Calculated properties

We ran r²SCAN on EuRu2GeAs in I4mm and found that its unscreened plasma energy of the conduction electrons is 3.53 eV, its minimum unscreened plasma energy over polarizations is 3.11 eV, its lowest plasmon excitation energy is 13.94 eV, its solar absorptance αs (opaque) is 52 %, its luminous transmittance of a 10 nm thick film is 31 % and its width of the hyperbolic region is 0.00 eV. We ran r²SCAN on Ca2La2Pd3 in R-3m and found that its unscreened plasma energy of the conduction electrons is 3.43 eV, its minimum unscreened plasma energy over polarizations is 2.99 eV, its lowest plasmon excitation energy is 10.63 eV, its plasmonic quality factor −ε1/ε2 at 633 nm is 0.38, its solar absorptance αs (opaque) is 44 % and its luminous transmittance of a 10 nm thick film is 39 %. When Ca8AuIn2 in C2/m is calculated with r²SCAN, the unscreened plasma energy of the conduction electrons is 1.91 eV, the minimum unscreened plasma energy over polarizations is 1.65 eV, the lowest plasmon excitation energy is 10.40 eV, the plasmonic quality factor −ε1/ε2 at 633 nm is 0.59, the solar absorptance αs (opaque) is 41 % and the luminous transmittance of a 10 nm thick film is 38 %. When ScRh4Ge6 in I-42m is calculated with r²SCAN, the unscreened plasma energy of the conduction electrons is 2.77 eV, the minimum unscreened plasma energy over polarizations is 2.17 eV, the lowest plasmon excitation energy is 18.91 eV, the solar absorptance αs (opaque) is 52 %, the luminous transmittance of a 10 nm thick film is 21 % and the width of the hyperbolic region is 0.00 eV. We ran r²SCAN on YSc4S5 in Immm and found that its unscreened plasma energy of the conduction electrons is 6.30 eV, its minimum unscreened plasma energy over polarizations is 6.20 eV, its lowest plasmon excitation energy is 2.83 eV, its width of the transparency window above the plasmon is 0.00 eV, its plasmonic quality factor −ε1/ε2 at 633 nm is 2.9 and its solar absorptance αs (opaque) is 26 %. We ran r2SCAN+rVV10 on Ni3Bi2 in P-3m1 and found that its unscreened plasma energy of the conduction electrons is 4.51 eV, its minimum unscreened plasma energy over polarizations is 3.62 eV, its lowest plasmon excitation energy is 15.21 eV, its plasmonic quality factor −ε1/ε2 at 633 nm is 0.24, its solar absorptance αs (opaque) is 39 % and its luminous transmittance of a 10 nm thick film is 30 %. When LaMg4Si2 in P42/mnm is calculated with r²SCAN, the unscreened plasma energy of the conduction electrons is 4.07 eV, the minimum unscreened plasma energy over polarizations is 3.84 eV, the lowest plasmon excitation energy is 13.06 eV, the plasmonic quality factor −ε1/ε2 at 633 nm is 0.08, the solar absorptance αs (opaque) is 42 % and the luminous transmittance of a 10 nm thick film is 24 %. When IrBi4 in I41/a is calculated with r2SCAN+rVV10, the unscreened plasma energy of the conduction electrons is 3.91 eV, the minimum unscreened plasma energy over polarizations is 3.71 eV, the lowest plasmon excitation energy is 15.55 eV, the plasmonic quality factor −ε1/ε2 at 633 nm is 0.08, the solar absorptance αs (opaque) is 38 % and the luminous transmittance of a 10 nm thick film is 22 %. When La2MgAs2 in P4/mbm is calculated with r2SCAN+rVV10, the unscreened plasma energy of the conduction electrons is 1.61 eV, the lowest plasmon excitation energy is 13.28 eV, the solar absorptance αs (opaque) is 58 %, the luminous transmittance of a 10 nm thick film is 31 %, the width of the hyperbolic region is 0.00 eV and the average interband ε₂ between 800 and 2500 nm is 8.3. When Ca3SnN in Pm-3m is calculated with r²SCAN, the unscreened plasma energy of the conduction electrons is 3.06 eV, the lowest plasmon excitation energy is 7.22 eV, the solar absorptance αs (opaque) is 67 %, the luminous transmittance of a 10 nm thick film is 78 % and the average interband ε₂ between 800 and 2500 nm is 10. When Zr8C4O3 in C2/m is calculated with r²SCAN, the unscreened plasma energy of the conduction electrons is 3.34 eV, the minimum unscreened plasma energy over polarizations is 2.83 eV, the lowest plasmon excitation energy is 16.60 eV, the plasmonic quality factor −ε1/ε2 at 633 nm is 0.35, the solar absorptance αs (opaque) is 42 % and the luminous transmittance of a 10 nm thick film is 32 %. We ran r²SCAN on WMnAl2 in P4mm and found that its unscreened plasma energy of the conduction electrons is 3.01 eV, its minimum unscreened plasma energy over polarizations is 1.73 eV, its lowest plasmon excitation energy is 20.43 eV, its interband transition threshold is 0.89 eV, its solar absorptance αs (opaque) is 48 % and its luminous transmittance of a 10 nm thick film is 15 %.